{"formula": "VW2Mo", "sg": "P4/mmm, tetragonal", "xc": "r²SCAN", "unit cell volume (4 atoms) [Å³]": 60.48, "volume per atom [Å³]": 15.12}
{"formula": "Ba10Bi4O3", "sg": "I4/mmm", "xc": "r2SCAN+rVV10", "unit cell volume (34 atoms) [Å³]": 1150, "volume per atom [Å³]": 33.83}
{"formula": "Cs2Pt3S4", "sg": "Fmmm", "xc": "r²SCAN", "unit cell volume [Å³]": 986.8, "number of formula units Z": 4, "volume per atom [Å³]": 27.41}
{"formula": "RbSn2AsBr2", "sg": "P-6m2, hexagonal", "xc": "GGA-PBEsol", "unit cell volume (6 atoms) [Å³]": 186.4, "volume per atom [Å³]": 31.07}
{"formula": "KLiBe2F6", "sg": "P21", "xc": "r2SCAN+rVV10", "unit cell volume (40 atoms) [Å³]": 474.4}
{"formula": "Ba2LaBiO6", "sg": "Fm-3m, cubic", "xc": "B1WC", "unit cell volume (Z = 4) [Å³]": 671.8}
{"formula": "AlGaP2", "sg": "P-4m2, tetragonal", "xc": "r²SCAN", "unit cell volume [Å³]": 81.59, "number of formula units Z": 1}
{"formula": "TaVCuPtPd12", "sg": "Immm, orthorhombic", "xc": "GGA-PBEsol", "unit cell volume [Å³]": 460.5, "number of formula units Z": 2}
{"formula": "Si3O5(OH)2", "sg": "C2/c, monoclinic", "xc": "r2SCAN+rVV10", "unit cell volume (Z = 8) [Å³]": 1108}
{"formula": "NaBeAs", "sg": "P6_3/mmc, hexagonal", "xc": "GGA-PBE", "unit cell volume [Å³]": 114.7, "number of formula units Z": 2}
{"formula": "Hg2AuInTe4", "sg": "I-42m, tetragonal", "xc": "r2SCAN+rVV10", "unit cell volume [Å³]": 540.0, "number of atoms in the cell": 16}
{"formula": "YbBi2O4Br", "sg": "P4/mmm, tetragonal", "xc": "r²SCAN", "unit cell volume (8 atoms) [Å³]": 137.2}
{"formula": "CaLuPd6Ge", "sg": "R3m, rhombohedral", "xc": "r²SCAN", "unit cell volume (hexagonal axes, 27 atoms) [Å³]": 478.2}
{"formula": "InGaN2", "sg": "R3m, rhombohedral", "xc": "GFN1-xTB (tight binding)", "unit cell volume (hexagonal axes) [Å³]": 179.2, "number of formula units Z": 3, "volume per atom [Å³]": 14.93}
{"formula": "L12 triiron aluminide", "xc": "GGA-PBEsol", "unit cell volume (Z = 1) [Å³]": 46.69}
{"formula": "AgNiP", "sg": "F-43m, cubic", "xc": "OFR2", "unit cell volume (Z = 4) [Å³]": 177.5}